First-principles data

Within r2SCAN+U+rVV10, NiAl2Br8 [C2/c] is found to have a volume of the unit cell (44 atoms) of 1285 Å³.
ScYO3 [C2/m] was studied in DFT (PBEsol), where its cell volume equals 266.2 Å³, its number of formula units Z equals 4 and its volume per atom equals 13.31 Å³.
Within r2SCAN meta-GGA, PtZrO4 [P21/c] is found to have a conventional cell volume (Z = 4) of 287.3 Å³.
Within vdW-DF3-opt2, InPS3 [Immm] is found to have a conventional cell volume of 467.5 Å³ and a number of formula units Z of 4.